Simulation summary

lead metatantalate [#193] / r²SCAN / unit cell volume 263.0 Å³ / number of formula units Z 2 / volume per atom 14.61 Å³
GaAl₂BP₄ [#38] / DFT-LDA / unit-cell volume (Z = 2) 281.9 Å³